Within r2SCAN+U, PdCoRb2O4 (space group Amm2) is found to have an electron mass (along a) of 34 m_e.

Within r2SCAN shifted to the HSE06 gap, PtMgCuO4 (space group Imma) is found to have a refractive index at 589 nm (along a) of 2.27, a refractive index at 589 nm (along b) of 2.35 and a refractive index at 589 nm (along c) of 2.23.